Formula	Symmetry	Functional	Result
cubic Cu₂CoO₄ (copper cobalt oxide)	Fd3̄m, no. 227	r2SCAN+U	absorptive part of the interband relative permittivity at 3 eV 8.1; absorptive part of the interband relative permittivity at 5 eV 2.2
Mg4RuIrGe2	P-6m2	r²SCAN	absorptive part of the interband relative permittivity at 3 eV 8.3; absorptive part of the interband relative permittivity at 5 eV 9.3
orthorhombic Mg-Ga-Sn compound Mg₇Ga₅Sn	Imm2, no. 44	r²SCAN	absorptive part of the interband relative permittivity at 3 eV 7.8; absorptive part of the interband relative permittivity at 5 eV 1.8
orthorhombic K₃AgSe₄ (potassium silver selenide)	Immm, no. 71	r2SCAN+rVV10	absorptive part of the interband relative permittivity at 0.5 eV 0.00; absorptive part of the interband relative permittivity at 0.75 eV 0.04; absorptive part of the interband relative permittivity at 1 eV 0.17; absorptive part of the interband relative permittivity at 1.25 eV 3.9; absorptive part of the interband relative permittivity at 1.5 eV 1.8; absorptive part of the interband relative permittivity at 2 eV 1.3
orthorhombic Au-In-Sn compound Au₂InSn₃	Ibam, no. 72	r²SCAN	absorptive part of the interband relative permittivity at 3 eV 12; absorptive part of the interband relative permittivity at 5 eV 3.0
orthorhombic Ni-In-Sn compound Ni₂InSn	Pmmn, no. 59	r²SCAN	absorptive part of the interband relative permittivity at 0.5 eV 23; absorptive part of the interband relative permittivity at 0.75 eV 33; absorptive part of the interband relative permittivity at 1 eV 23; absorptive part of the interband relative permittivity at 1.25 eV 18; absorptive part of the interband relative permittivity at 1.5 eV 18; absorptive part of the interband relative permittivity at 2 eV 10
orthorhombic La-Pd-Pt compound La₄PdPt₃	Pmm2, no. 25	r²SCAN	absorptive part of the interband relative permittivity at 0.5 eV 33; absorptive part of the interband relative permittivity at 0.75 eV 20; absorptive part of the interband relative permittivity at 1 eV 13; absorptive part of the interband relative permittivity at 1.25 eV 10; absorptive part of the interband relative permittivity at 1.5 eV 10; absorptive part of the interband relative permittivity at 2 eV 13
orthorhombic BaAg₄Si₂ (barium silver silicide)	Cmmm, no. 65	r²SCAN	absorptive part of the interband relative permittivity at 3 eV 9.2; absorptive part of the interband relative permittivity at 5 eV 5.5
monoclinic V-W compound V₅W₇	C2/m, no. 12	r²SCAN	absorptive part of the interband relative permittivity at 0.5 eV 53; absorptive part of the interband relative permittivity at 0.75 eV 38; absorptive part of the interband relative permittivity at 1 eV 31; absorptive part of the interband relative permittivity at 1.25 eV 30; absorptive part of the interband relative permittivity at 1.5 eV 29; absorptive part of the interband relative permittivity at 2 eV 24
tetragonal Sr-La-Au compound Sr₂LaAu₂	P4/mbm, no. 127	r²SCAN	absorptive part of the interband relative permittivity at 3 eV 3.9; absorptive part of the interband relative permittivity at 5 eV 6.3
orthorhombic Hf-Ti-Al compound HfTi₂Al	Cmcm, no. 63	r²SCAN	absorptive part of the interband relative permittivity at 0.5 eV 90; absorptive part of the interband relative permittivity at 0.75 eV 57; absorptive part of the interband relative permittivity at 1 eV 41; absorptive part of the interband relative permittivity at 1.25 eV 34; absorptive part of the interband relative permittivity at 1.5 eV 25; absorptive part of the interband relative permittivity at 2 eV 23
NiCu6Zn5	Immm	r²SCAN	absorptive part of the interband relative permittivity at 3 eV 9.6; absorptive part of the interband relative permittivity at 5 eV 6.0